r²SCAN+rVV10 gives RbKSe (space group Pnma) a cell volume of 421.7 Å³ and a number of formula units Z of 4.

r²SCAN+U+rVV10 predicts that Cr₆O₁₁ (space group P-1) has a cell volume (Z = 2) of 325.0 Å³ and a volume per atom of 9.560 Å³.

LDA predicts that anatase TiO₂ (space group I4₁/amd) has a cell volume of 132.3 Å³, a number of formula units Z of 4 and a volume per atom of 11.03 Å³.

r2SCAN predicts that BaHfAl (space group Pmmm) has a cell volume (15 atoms) of 520.3 Å³.

r2SCAN gives Ti₂Ru₃Sb₂ (space group R3m) a cell volume (hexagonal axes, Z = 3) of 352.6 Å³ and a volume per atom of 16.79 Å³.

PET-OMat-S (machine-learned potential) predicts that MnFe₆Pt₂Ni (space group P4mm) has a cell volume (10 atoms) of 122.7 Å³ and a volume per atom of 12.27 Å³.

PBE+D3(BJ) gives Cd₃HgCl₅Br₃ (space group Cm) a cell volume of 644.1 Å³ and a number of formula units Z of 2.

MACE-MPA-0 (machine-learned potential) gives Pt₂AgCu₃ (space group Pm) a cell volume (Z = 1) of 85.90 Å³.

PET-OMat-S (machine-learned potential) gives Mn₃Fe₃Co₂ (space group P-4m2) a cell volume (8 atoms) of 90.97 Å³ and a volume per atom of 11.37 Å³.

r²SCAN+D4 predicts that gray As (space group R-3m) has a cell volume (hexagonal axes) of 132.4 Å³ and a number of atoms in the cell of 6.

PET-OMat-S (machine-learned potential) gives In₂PAs (space group Cm) a cell volume of 448.0 Å³ and a number of atoms in the cell of 16.

PBEsol predicts that B2 BeNi has a cell volume of 17.24 Å³ and a number of formula units Z of 1.

PBE predicts that Mg₄Ru₇As₆ (space group Im-3m) has a cell volume of 534.5 Å³ and a number of formula units Z of 2.

r²SCAN+rVV10 predicts that KLa₂AgS₄ (space group Cmcm) has a cell volume of 850.6 Å³ and a number of atoms in the cell of 32.

SevenNet-0 (machine-learned potential) gives AgCu₂GaS₄ (space group Pmn2₁) a cell volume (16 atoms) of 316.3 Å³.

PBEsol gives TiV₄Cr (space group C2/m) a cell volume of 158.0 Å³, a number of formula units Z of 2 and a volume per atom of 13.16 Å³.

r2SCAN predicts that GdY₃RuI₅ (space group P1) has a cell volume (40 atoms) of 1404 Å³.

HSE06 gives Ba3SnO (space group Imma) a cell volume of 653.4 Å³, a number of formula units Z of 4 and a volume per atom of 32.67 Å³.

MACE-MPA-0 (machine-learned potential) gives GaB₆P₇ (space group R3m) a cell volume (hexagonal axes) of 527.3 Å³, a number of atoms in the cell of 42 and a volume per atom of 12.55 Å³.

PET-OMat-S (machine-learned potential) predicts that Pd5In3 (space group Pbam) has a cell volume of 275.8 Å³ and a number of atoms in the cell of 16.

LAK predicts that NiNb2O6 (space group Pbcn) has a cell volume of 412.6 Å³ and a number of atoms in the cell of 36.

r2SCAN gives Ag₂ZnSiO₄ (space group Pc) a cell volume (16 atoms) of 207.5 Å³.

PBEsol predicts that Y3Ru2Ge4 (space group C2/m) has a cell volume of 346.3 Å³ and a number of atoms in the cell of 18.

HSE06+D3(BJ) predicts that H2Mg2O3 (space group P-3m1) has a cell volume of 57.16 Å³ and a number of formula units Z of 1.